Calculated properties

[r2SCAN meta-GGA] beta-tin(II) pyrophosphate in No. 2: mh* (16° from a*) = 5.9 m₀, mh* (17° from b) = 7.1 m₀, hole effective mass at 21° from [101̄] = 23 m₀
[r2SCAN meta-GGA] Ag2BeGeS4 in I-4, (110) surface, ending in half a plane of AgBe over S: surface formation energy = 0.65 J/m²
[r2SCAN meta-GGA] chalcopyrite MgSnP₂: highest longitudinal piezoelectric constant e = 0.14 C/m2, maximum d33 over all directions = 1.7 pC/N, maximum shear piezoelectric response d_shear = 3.3 pC/N, abs(dh) = 0.0 pC/N, maximum longitudinal g coefficient = 17.8 mV m/N, maximum thickness-mode electromechanical coupling coefficient k_t² = 0.2 %
[r2SCAN meta-GGA] Gd2HfO5 in Pnma: formation energy per atom = -3.73 eV per atom
[r2SCAN+rVV10 with HSE06 band edges] PtO₂(100) covered by Ta₂O₅(110): hole barrier from Ta₂O₅ into PtO₂ = -0.272 eV, electron barrier from PtO₂ into Ta₂O₅ = 2.30 eV
[r2SCAN meta-GGA] L21 PrAg₂In: wavelength of the reflectance dip = 420 nm, reflectivity at the dip = 45 %
[r2SCAN with HSE06 band edges] Ruddlesden-Popper Ba₂ZrO₄ in No. 139, K-on-Ba substitution, optimal growth conditions for forming the defect: defect formation energy at the valence band maximum (q = +1) = 0.68 eV, defect formation energy at the valence band maximum (q = 0) = 1.01 eV, defect formation energy at the valence band maximum (q = -1) = 1.85 eV
[r2SCAN meta-GGA] hexagonal SrRuGe₃ (strontium ruthenium germanide) in No. 194, (112̄0)-oriented surface, film thickness 9.2 Å: density of states within about 0.2 eV of the Fermi energy = 0.499 states/eV per atom